Simulation summary

orthorhombic CaAg3Ga2 (Cmmm), +2% (001) biaxial strain | MACE-MPA-0 (machine-learned potential) | lowest ω_opt(Γ) (< 0 if imaginary) 27.88 cm-1
ilmenite-type ZnTiO3 (R-3) | GGA-PBEsol | lowest ω_opt(Γ) (< 0 if imaginary) 138.5 cm-1 | orientation-averaged phonon thermal conductivity at 300 K 5.959 W m-1 K-1 | phonon thermal conductivity perpendicular to the c-axis at 300 K 6.319 W m-1 K-1 | lattice thermal conductivity in the c direction at 300 K 5.240 W m-1 K-1 | isotopically pure lattice thermal conductivity κ_pure at 300 K, averaged over x, y and z 6.008 W m-1 K-1
tetragonal Hf5Pd (P4/mmm) | HSE | lowest ω_opt(Γ) (< 0 if imaginary) 53.50 cm-1
Tl2SeSO5 (P1) | GGA-PBEsol | lowest ω_opt(Γ) (< 0 if imaginary) 30.54 cm-1 | mean electronic dielectric constant ε_∞ 3.958 | long-wavelength refractive index n_∞ averaged over polarisation directions 1.990
orthorhombic RuPdAlGa (Pmmm) | PET-OMAD-S (machine-learned potential) | lowest ω_opt(Γ) (< 0 if imaginary) 137.1 cm-1
Zr4RhCu (Cmmm), on the lattice of Ti4RhCu | r²SCAN | lowest ω_opt(Γ) (< 0 if imaginary) 86.04 cm-1
tetragonal LaPd2Au (P4/mmm) | HSE | lowest ω_opt(Γ) (< 0 if imaginary) 69.93 cm-1
cubic Mg2GeO4 (Fd-3m) | rigid-ion Morse (force field) | lowest ω_opt(Γ) (< 0 if imaginary) 192.8 cm-1